Calculated properties

Experiment gives La2O3 (P-3m1) a linear thermal expansion coefficient of 11.9 10⁻⁶/K (298 to 1053 K). DFT (r2SCAN) gives cubic lanthanum oxide a mean linear CTE at 300 K of 7.5 ppm/°C, a mean coefficient of linear thermal expansion from 300 to 1000 K of 8.3 ppm/°C, a fully quasi-harmonic thermal expansion coefficient at 300 K of 7.8 ppm/°C, a Gruneisen constant at 300 K of 1.35, a rate of pressure rise with temperature at constant volume at 300 K of 2.6 MPa/K and a ZPE-induced relative change in equilibrium volume of 0.51 % of volume.
DFT (r2SCAN) gives Ruddlesden-Popper Ba$_2$ZrO$_4$ a mean linear CTE at 300 K of 10.3 ppm/°C, a mean coefficient of linear thermal expansion from 300 to 1000 K of 11.2 ppm/°C, a fully quasi-harmonic thermal expansion coefficient at 300 K of 11.1 ppm/°C, a Gruneisen constant at 300 K of 1.69, a rate of pressure rise with temperature at constant volume at 300 K of 3.5 MPa/K and a ZPE-induced relative change in equilibrium volume of 0.51 % of volume.